- ZrSr3Na2O6 [C2/m]: r²SCAN unit-cell volume 353.3 Å³, number of atoms in the cell 24
- Au2Ti2C [R-3m]: MACE-MPA-0 (machine-learned potential) unit-cell volume (hexagonal axes) 225.1 Å³, number of formula units Z 3
- Hg2Cd4STe5 [P3m1]: r²SCAN unit-cell volume (Z = 1) 404.0 Å³
- EuK2GeSe5 [P21/c]: HSE06+D3 unit-cell volume 987.8 Å³, number of atoms in the cell 36
- rock-salt LaP [Fm-3m]: GGA-PBE unit-cell volume (8 atoms) 221.7 Å³
- Au2Ge [Fd-3m]: GGA-PBE unit-cell volume 482.0 Å³, number of atoms in the cell 24
- Hf2BSb [P63/mmc]: r²SCAN unit-cell volume (8 atoms) 147.4 Å³, volume per atom 18.42 Å³
- AuHf4Te8 [P-3m1]: r²SCAN unit-cell volume (Z = 1) 389.3 Å³, volume per atom 29.95 Å³
- NdKO2 [R-3m]: MACE-MPA-0 (machine-learned potential) unit-cell volume (hexagonal axes) 220.4 Å³, number of atoms in the cell 12, volume per atom 18.36 Å³
- half-Heusler titanium cobalt antimonide: PET-OMAD-S (machine-learned potential) unit-cell volume 196.9 Å³, number of formula units Z 4
- Zr5O2N5 [C2/m]: r²SCAN unit-cell volume 287.3 Å³, number of formula units Z 2
- GaAlO3 [R-3c]: PET-MAD-S 1.6 (machine-learned potential) unit-cell volume (hexagonal axes, 30 atoms) 276.4 Å³
- Pb3NiTb5 [P63/mcm]: r²SCAN unit-cell volume 488.0 Å³, number of atoms in the cell 18
- Ta2BAs [P63/mmc]: GGA-PBE unit-cell volume (16 atoms) 237.6 Å³
- graphite (carbon) [P63/mmc]: rVV10 (remark: doubtful: the k-mesh, or the interpolation on it, may be too coarse) unit-cell volume (4 atoms) 35.59 Å³
- Ni4PtPd2Fe [P4mm]: EAM (force field) unit-cell volume 98.71 Å³, number of formula units Z 1